Calculated properties

* cubic MgHfAuZn [F-43m]: DFT-LDA C44 86.67 GPa, ν_VRH 0.321, vL (polycrystal) 4.249 km s⁻¹, transverse sound velocity vt of the polycrystalline aggregate 2.180 km s⁻¹, Debye temperature from elastic constants 284.5 K